Calculations on PbCl4 (lead(IV) chloride) (C2/c, No. 15) (under 1.5 GPa pressure) with HSE06+D3(BJ) yield a lowest optical phonon at the zone centre (negative if imaginary) of 35.64 cm⁻¹.

With DFT-PBEsol, we obtain for Ca3SrTe3S (Amm2, No. 38) (remark: doubtful) an electron effective mass of 0.34 m_e.

Calculations on the (11-20) surface of GdAlO3 (R-3c) (ending in 2 O over O) with DFT-r2SCAN yield a filled surface states above valence top of 0.32 eV and a tensile surface stress averaged over directions of 2.6 N/m.

Calculations on amorphous Sb-Se-Sn (38 at.% Se and 7 at.% Sn, balance Sb) with r²SCAN+rVV10 (remark: a learned potential made the glass) yield a density of 5.74 g/cm³.

With r²SCAN+rVV10, we obtain for amorphous Te-Ge-Se (18 at.% Ge and 10 at.% Se, balance Te) (remark: a learned potential made the glass) a density of 5.31 g/cm³.

With r²SCAN+rVV10, we obtain for HSO3F (fluorosulfonic acid) (P212121, No. 19) a bulk over shear modulus of 1.40, a longitudinal sound speed of 3.43 km/s, a transverse sound speed of 2.08 km/s, a mean sound speed of 2.29 km/s, a Debye temperature of 300 K and a minimum lattice thermal conductivity of 0.81 W/(m K).

With DFT-r2SCAN, we obtain for AmSrBaSbO6 (P-1, No. 2) a hole mass (at 29° from [1−11]) of 2.6 m_e, a hole mass (at 6° from [111]) of 3.7 m_e and a hole mass (at 15° from [10−1]) of 6.7 m_e.

Calculations on the (10-10) facet of In3AgPt2Y3 (P-62m, No. 189) (thickness t = 20.0 Å) with r²SCAN+rVV10+SOC (remark: doubtful) yield a density of states within about 0.2 eV of the Fermi level of 0.503 states/eV per atom.

With DFT-r2SCAN, we obtain for Cr2Os6C (P-3m1) a largest atomic moment of 0.99 μB, a magnetisation of 0.00 T, a size of the spin polarisation at Fermi level of 0.00 % and a lead of parallel spins over the best other order of -22.8 meV per magnetic atom.

With DFT-r2SCAN, we obtain for the (110) surface of Co5Al3 (Cmmm) (ending in half a plane of CoAl over CoAl and 2 Co) an outer atoms move out from slab middle (Al) of -0.07 Å and an outer atoms move out from slab middle (Co) of -0.20 Å.

Calculations on the (11-20) surface of La5RuPb3 (P63/mcm) (ending in La over 2 Pb) with DFT-r2SCAN yield a surface energy of 0.78 J/m2.

With PET-OMat-S+D3(BJ) (machine-learned potential), we obtain for Na2GeN2 (C2/m, No. 12) (remark: without LO-TO splitting) a highest zone-center phonon of 948 cm-1.

Calculations on Al4Y4O11 (Pm, No. 6) with DFT-r2SCAN yield a shear modulus of 115 GPa, a Young's modulus of 288 GPa, a Poisson ratio of 0.25, a density of 5.25 g/cm³, a hydrostatic bulk modulus of 188 GPa and a universal anisotropy index of 0.22.

With DFT-r2SCAN, we obtain for ZnAgPdZr (F-43m, No. 216) a wavelength (dip in reflectance) of 430 nm and a reflectance (dip in reflectance) of 37 %.

With DFT-r2SCAN, we obtain for Tl4Au3Rb (P4/mmm, No. 123) a volume of 28.5 Å³/atom.

With r²SCAN+U, we obtain for MgInCrO4 (P4122) (at 600 K) a cubic forces at classical thermal displacements percent of harmonic of 22, a four phonon percent of heat carrying phonons scattering of 6 and a tunnelling percent of conductivity of 7.

Calculations on SrCaPo2 (R-3m) with r²SCAN shifted to the HSE06 gap + spin-orbit coupling yield a theoretical onset above band gap of 0.41 eV, an onset of direct absorption at 10 per μm of 2.34 eV, a direct absorption at 589 nm of 2.4 per μm and an efficiency of an ideal solar cell 0.5 μm thick by direct absorption of 19.5 %.

Calculations on C7H11N3O (P21/m, No. 11) with r²SCAN+rVV10 yield a mean Bader charge (C) of 0.62 e, a mean Bader charge (H) of 0.10 e, a mean Bader charge (O) of -1.30 e and a mean Bader charge (N) of -1.38 e.

With DFT-r2SCAN, we obtain for Mn2Au8Ga (C2/m) a nearest neighbours (Mn–Au) of 2.80 Å and a nearest neighbours (Au–Ga) of 2.82 Å.

With HSE06 + spin-orbit coupling, we obtain for hole-type charge carriers in Sr6Te3SeS2 (C2/m, No. 12) a Seebeck coefficient at 300 K (doping 1e+18 per cm³) of 402 μV/K, a Seebeck coefficient at 300 K (doping 1e+19 per cm³) of 213 μV/K, a Seebeck coefficient at 300 K (doping 1e+20 per cm³) of 77 μV/K and a Seebeck coefficient at 300 K (doping 1e+21 per cm³) of 33 μV/K.

With DFT-r2SCAN, we obtain for Ni2Y3 (R-3, No. 148) a reflectance (450 nm) of 54 %, a reflectance (550 nm) of 58 %, a reflectance (633 nm) of 58 % and a reflectance (650 nm) of 58 %.

Calculations on Cd2Rb3F7 (I4/mmm, No. 139) with r²SCAN shifted to the HSE06 gap yield a refractive index at 589 nm (across c) of 1.48 and a refractive index at 589 nm (along c) of 1.49.

With DFT-r2SCAN, we obtain for Ga10NiSr3 (Pmmm, No. 47) a mean interband ε2 from 800 to 2500 nm of 30.

With DFT-r2SCAN, we obtain for IrFe14Cr (Cmmm, No. 65) a sizes of spin moments (with spin-orbit coupling, Cr) of 2.78 μB, a sizes of spin moments (with spin-orbit coupling, Fe) of 2.81 μB, a sizes of spin moments (with spin-orbit coupling, Ir) of 0.71 μB and a net spin moment (with spin-orbit coupling) of 35.25 μB per formula unit.